At the HSE06 level, glassy Si₀.₅₃Al₀.₃₂Sc₀.₁₅O₁.₂₈₄N₀.₃₂₁ (remark: a learned potential made the glass) shows a theoretical bandgap with tail states of 4.556 eV.